HSE06 run on hexagonal MgTa₃B₈ in P6/mmm finished: single-crystal elastic constant C33 = 421.9 GPa, single-crystal elastic constant C44 = 174.7 GPa, Poisson's ratio (Voigt–Reuss–Hill average) = 0.178, polycrystalline P-wave velocity = 7.360 km s⁻¹, speed of sound (shear waves, polycrystal) = 4.608 km s⁻¹, θD from elastic constants = 720.9 K
RPBE run on hcp Mg finished: single-crystal elastic constant C33 = 61.7 GPa, single-crystal elastic constant C44 = 17.1 GPa, single-crystal elastic constant C66 = 16.8 GPa; vs observed: C33 = 61.7 GPa (single crystal, 298 K, adiabatic, ultrasonic pulse), C44 = 16.42 GPa (single crystal, 298 K, adiabatic, ultrasonic pulse), C66 = 16.9 GPa (hexagonal, single crystal, 298 K)
rVV10 run on trigonal Sc₂CF₂ in P3̄m1 finished: single-crystal elastic constant C33 = 57.73 GPa, single-crystal elastic constant C44 = 65.07 GPa, Poisson's ratio (Voigt–Reuss–Hill average) = 0.207, polycrystalline P-wave velocity = 6.590 km s⁻¹, speed of sound (shear waves, polycrystal) = 4.004 km s⁻¹, θD from elastic constants = 565.6 K
PBEsol run on LaHf2Ni in P4/mmm finished: single-crystal elastic constant C33 = 107.4 GPa, single-crystal elastic constant C44 = 39.81 GPa, polarization-averaged intraband plasma energy = 4.009 eV, in-plane Drude plasma frequency = 4.052 eV, unscreened plasma frequency along c = 3.921 eV, ⟨ρλ⟩ (orientational average) = 12.92 10⁻¹⁶ Ω m²
HSE06 run on tetragonal TaZrInGa in P4mm finished: single-crystal elastic constant C33 = 207.0 GPa, single-crystal elastic constant C44 = 88.76 GPa, highest Gamma-point phonon wavenumber of the calculated cell = 233.5 cm^-1, Poisson's ratio (Voigt–Reuss–Hill average) = 0.305, polycrystalline P-wave velocity = 4.538 km s⁻¹, speed of sound (shear waves, polycrystal) = 2.405 km s⁻¹